[DFT (PBEsol)] TiAl [P4/mmm, no. 123], 3/3 SL: c-axis resistivity–mean free path product = 15.07 10⁻¹⁶ Ω m²